Calculated properties

| crystal | space group | theory | result | experiment |
|---|---|---|---|---|
| K2Zn3SnAs4 | #8 | r²SCAN+rVV10, harmonic | vibrational entropy S_vib at 298 K (r2SCAN) 389 J/(mol K); lowest wavenumber of the cell-doubling phonons calculated with r2SCAN (negative if imaginary) 33 cm^-1; r2SCAN frequency of the highest-lying Γ phonon before the LO-TO correction 246 cm^-1; avg. phonon freq. (DFT, r2SCAN) 137 cm^-1; E_ZPE (r2SCAN) 25.5 meV/atom; first phonon band gap edge ratio from r2SCAN (upper/lower, 1 when there is no gap) 1.04 | - |
| BaCdSbH | #129 | r²SCAN+rVV10, harmonic | vibrational entropy S_vib at 298 K (r2SCAN) 146.8 J/(mol K); lowest wavenumber of the cell-doubling phonons calculated with r2SCAN (negative if imaginary) 31 cm^-1; r2SCAN frequency of the highest-lying Γ phonon before the LO-TO correction 766 cm^-1; avg. phonon freq. (DFT, r2SCAN) 257 cm^-1; E_ZPE (r2SCAN) 47.8 meV/atom; first phonon band gap edge ratio from r2SCAN (upper/lower, 1 when there is no gap) 4.21 | - |
| CsCuO | #63 | r²SCAN+rVV10, harmonic | vibrational entropy S_vib at 298 K (r2SCAN) 113.4 J/(mol K); lowest wavenumber of the cell-doubling phonons calculated with r2SCAN (negative if imaginary) 23 cm^-1; r2SCAN frequency of the highest-lying Γ phonon before the LO-TO correction 633 cm^-1; avg. phonon freq. (DFT, r2SCAN) 211 cm^-1; E_ZPE (r2SCAN) 39.3 meV/atom; first phonon band gap edge ratio from r2SCAN (upper/lower, 1 when there is no gap) 1.18 | - |
| PtO | P42/mmc | r²SCAN, harmonic | vibrational entropy S_vib at 298 K (r2SCAN) 43.4 J/(mol K); lowest wavenumber of the cell-doubling phonons calculated with r2SCAN (negative if imaginary) 48 cm^-1; r2SCAN frequency of the highest-lying Γ phonon before the LO-TO correction 642 cm^-1; avg. phonon freq. (DFT, r2SCAN) 355 cm^-1; E_ZPE (r2SCAN) 66.1 meV/atom; max. imag. phonon freq. (r2SCAN, listed as negative, 0 if none) 0 cm^-1 | highest zone-centre phonon 657 cm⁻¹ (B1g, highest of Raman-active modes only, Raman scattering) |